Simulation summary

When MgAgPtZn intermetallic (No. 216) is calculated with SCAN, the near-Fermi-level density of states (DOS, window half-width ≈ 0.2 eV) is 0.291 states/eV per atom and the ⟨vF⟩ is 11.05 10⁵ m/s.
We ran r2SCAN on LiCu₃ intermetallic (No. 221) (remark: doubtful: the k-mesh, or the interpolation on it, may be too coarse) and found that its near-Fermi-level density of states (DOS, window half-width ≈ 0.2 eV) is 0.331 states/eV per atom and its ⟨vF⟩ is 7.787 10⁵ m/s.
We ran HSE06 on a (101̄1)-oriented surface of BaMg₂Ag₂Ga₂ intermetallic (No. 166) (film thickness 11.6 Å) (remark: doubtful) and found that its near-Fermi-level density of states (DOS, window half-width ≈ 0.2 eV) is 0.340 states/eV per atom.
We ran LDA on TiWMoCo intermetallic (No. 44) (uniaxially strained by +1% along [010]) and found that its near-Fermi-level density of states (DOS, window half-width ≈ 0.2 eV) is 1.214 states/eV per atom, its ⟨vF⟩ is 2.829 10⁵ m/s, its spin polarization P close to the Fermi level is 0.37 % and its highest spin moment of any atom is 0.293 μ_B.
When FeMn₃Ni₃ intermetallic (No. 160) (+1.6% [0001] uniaxial strain, lateral dimensions fixed) is calculated with LDA, the near-Fermi-level density of states (DOS, window half-width ≈ 0.2 eV) is 1.547 states/eV per atom.
We ran BEEF-vdW on the scandium rhodium indium silicide Sc₃RhIn₃Si₂ (No. 189) (remark: doubtful) and found that its near-Fermi-level density of states (DOS, window half-width ≈ 0.2 eV) is 0.371 states/eV per atom.
When a (0001)-oriented surface of Rh₂Al₃ intermetallic (No. 164) (film thickness 10.2 Å) is calculated with PBEsol, the near-Fermi-level density of states (DOS, window half-width ≈ 0.2 eV) is 0.533 states/eV per atom.
We ran PBEsol on Ni₂In₃ intermetallic (No. 164) (+1.6% [112̄0] uniaxial strain, lateral dimensions fixed) and found that its near-Fermi-level density of states (DOS, window half-width ≈ 0.2 eV) is 0.342 states/eV per atom, its E_strained − E_unstrained is 2.344 meV per atom and its axial stress under uniaxial loading (tensile positive) is 2.587 GPa.